Simulation summary

Formula, Space group, Method, Dense-line contrast of the mask [%], Mask-induced best-focus difference between two pitches [nm]
HfReSi, P-62m, "Meep, on r2SCAN", 96.1, 6.0